DFT results

* K8Sb2Se (P3m1, #156): r2SCAN volume 38.6 Å³ per atom
* BiBa3N (Pm-3m, #221), (1 1 0) surface: r2SCAN (remark: may be polar) surface energy 0.89 J/m²
* Pd2Ta (Immm, #71), -2.25% uniaxial strain along [001]: OFR2 density of states within about 0.2 eV of the Fermi level 0.589 states/eV per atom, mean Fermi velocity 5.333 10⁵ m/s, energy relative to the unstrained cell 6.759 meV/atom, uniaxial stress, positive in tension -6.387 GPa
* Fe7Co (Im-3m), double counting: fixed, kelvin: 600: r2SCAN+DMFT at 600 K with a fixed double counting, paramagnetic paramagnet's gap by DMFT 0.0 eV
* In2O3 (C2/m), at 10 GPa: r2SCAN lattice constant a 13.41 Å, lattice constant b 3.259 Å, lattice constant c 8.191 Å, density 7.873 g/cm³, mean distance to the nearest neighbour 2.111 Å, shortest distance from O to its first shell of neighbours 2.047 Å; vs measured: In2O3 (Ia-3) at ambient pressure: density 7.08 g/cm³ (298 K)
* HgAg2SiTe3Se (Cm, #8), Va_{Te} center, site 2a at 0.32 0 0.79: r2SCAN+rVV10 with HSE06 band edges (remark: further charges may be stable) zero phonon line (electron capture at charge +2) 0.57 eV, relaxation energy (electron capture at charge +2) 0.35 eV, mean phonon energy (electron capture at charge +2) 7 meV, lower bound on the Huang Rhys factor (electron capture at charge +2) 51.0, classical barrier to nonradiative capture (electron capture at charge +2) 0.04 eV
* Au2K3RbAs2 (Pm, #6): r2SCAN+rVV10 isochoric specific heat at 298 K 0.261 J/(g K)
* NpPa2O6 (P-3m1, #164): r2SCAN+U magnetisation 0.47 T, spin polarisation at Fermi level 100 %
* Ru3Mg2O8 (C2/m, #12): r2SCAN+U formation energy -1.59 eV per atom
* Na2RbBN2 (I4/mmm, #139): rev-vdW-DF2 (remark: without LO-TO splitting) highest zone-center phonon 1631 cm⁻¹
* Nb3S (I-42m, #121): r2SCAN (remark: metallic, and in good metals electrons carry most of the heat) bulk over shear modulus 2.28, longitudinal sound speed 6.29 km/s, transverse sound speed 3.31 km/s, mean sound speed 3.70 km/s, Debye temperature 435 K, minimum lattice thermal conductivity 1.1 W/(m K)
* orthorhombic perovskite HfSrO3 (Pnma, #62), (1 0 0) surface, 2 O termination above SrO: r2SCAN calculated gap at face 4.29 eV
* B2 PdLu: r2SCAN colour CIELAB (L*) 80, colour CIELAB (a*) 11, colour CIELAB (b*) 28, colour CIELAB (C*) 30
* F-43m AlAs(110) on Fm-3m Ba2MgWO6(110): r2SCAN+rVV10 work of separation 0.967 J/m², shortest distance across 1.80 Å, interface dipole 1.60 eV
* IrRu4Ni (Amm2, #38): r2SCAN states at the Fermi level 0.82 per eV per atom
* PaCoAcO5 (C2/c, #15): r2SCAN+U electron effective mass 13.00 electron masses
* rock-salt NiO(100)/monoclinic V2Se9(110): r2SCAN+rVV10 work of separation 0.67 J/m², shortest distance across 2.33 Å, interface dipole -0.64 eV
* Ga5AgMg4 (P4/mmm, #123): r2SCAN interband ε2 (3 eV) 11, interband ε2 (5 eV) 2.5
* Ni2HfYP2 (P63/mmc, #194): r2SCAN shear modulus 91.9 GPa, Young's modulus 232 GPa, Poisson ratio 0.26, density 7.93 g/cm³, hydrostatic bulk modulus 157 GPa, universal anisotropy index 0.10
* Li2CdPO3N (Pmn21): a calculation of effective masses (r2SCAN on HSE06's structure, without spin-orbit coupling) density-of-states mass of the electrons 0.43 mₑ, density-of-states mass of the holes 15.79 mₑ, mean hole mass 7.39 mₑ, electrons' least distance to the next band, among the states near their edge 1.57 eV, electron mass in the lightest direction 0.40 mₑ, electron mass in the heaviest direction 0.54 mₑ
* C4H9NO4Se (Pc): B3PW91 calculated smallest direct gap 5.677 eV
* Pd(001) deposited on YF3(111): r2SCAN+rVV10 (remark: this method failed a lab check: a work of adhesion's change between two substrates) work of separation 0.66 J/m², work of adhesion (at most twice the metal's surface energy) 0.66 J/m², contact angle 133 degrees
* tetragonal spinel NbZnLiO4 (P4322, #95), (1 0 0) surface, half a layer of Li termination above 2 O, from the bulk band edges: HSE06 surface ionization energy 7.29 eV
* UCu2NaBr8 (P-1, #2): r2SCAN+U shifted to the HSE06 gap calculated onset above band gap 0.01 eV, onset of direct absorption at 10 per μm 1.55 eV, direct absorption at 589 nm 6.1 per μm, efficiency of an ideal solar cell 0.5 μm thick by direct absorption 31.9 %
* Co3Th (R-3m, #166): r2SCAN energy above hull 54 meV/atom, cohesive energy 5.07 eV/atom, density 11.23 g/cm³, formation energy with spin-orbit coupling -0.057 eV/atom
* In2Rh8TiHf5 (P2/m, #10), +1.2% biaxial strain in the (100) plane: HSE06 calculated band gap 0.00 eV
* Na5LiCo2C2O14P2 (P1, #1): HSE06 calculated band gap 4.73 eV
* ZnAuSr2 (P21/m, #11), +1.5% biaxial strain in the (001) plane, other dimensions held: r2SCAN density of states within about 0.2 eV of the Fermi level 0.702 states/eV per atom, energy relative to the unstrained cell 2.839 meV/atom, mean in-plane stress, positive in tension 1.049 GPa
* AuAg2Sc3 (P4/mmm, #123): r2SCAN nearest neighbours (Sc–Au) 2.93 Å, nearest neighbours (Sc–Ag) 2.95 Å
* Ag5Sc4Mg (P4/mmm, #123): PBEsol density of states within about 0.4 eV of the Fermi level 0.872 states/eV per atom
* RhCo3Te8 (C2/m, #12): r2SCAN+rVV10 reflectance (450 nm) 52 %, reflectance (550 nm) 55 %, reflectance (633 nm) 52 %, reflectance (650 nm) 51 %
* CoRh4 (R-3m, #166), (10-11) surface, 4.6 Å film: PBEsol density of states within about 0.2 eV of the Fermi level 1.661 states/eV per atom, spin polarisation near the Fermi level -16.90 %, largest spin moment on one atom 1.875 μB